DFT results

According to r²SCAN, Ga₃InSb₂As₂ in Amm2 has a unit cell volume of 436.5 Å³ and a number of formula units Z of 2. According to r²SCAN+rVV10, CaPrSiBr in R3m has a cell volume (hexagonal axes, 12 atoms) of 353.3 Å³. At the r²SCAN level, SrAl6 in P4/mmm shows a volume of the unit cell of 151.2 Å³, a number of atoms in the cell of 7 and a volume per atom of 21.60 Å³. According to r²SCAN, WNbSrO₆ in Pmn2₁ has a volume of the unit cell of 950.4 Å³ and a number of atoms in the cell of 72. According to r²SCAN, L12 Zn₃Ti has a volume of the unit cell (4 atoms) of 58.55 Å³ and a volume per atom of 14.64 Å³. At the r²SCAN level, Sn₃InTl₃O₁₂ in P1̄ shows a unit cell volume of 487.5 Å³ and a number of atoms in the cell of 38. According to r²SCAN, hexagonal diamond Si has a cell volume of 80.66 Å³, a number of atoms in the cell of 4 and a volume per atom of 20.16 Å³. According to GGA-PBEsol, Hf2ZrSnO8 in P-42m has a volume of the conventional unit cell (12 atoms) of 132.0 Å³. At the GGA-PBEsol level, KInI3 in R3 shows a volume of the conventional unit cell (hexagonal axes, Z = 6) of 1281 Å³ and a volume per atom of 42.69 Å³. At the GGA-PBEsol level, Fe2NiRhGe8 in Immm shows a volume of the unit cell of 412.2 Å³, a number of formula units Z of 2 and a volume per atom of 17.17 Å³. According to r²SCAN+rVV10, In₂LaTlCl₆ in R3 has a unit-cell volume (hexagonal axes) of 932.7 Å³ and a number of formula units Z of 3. At the r²SCAN level, AlGaGd in Pnma shows a unit cell volume (Z = 4) of 249.5 Å³ and a volume per atom of 20.79 Å³.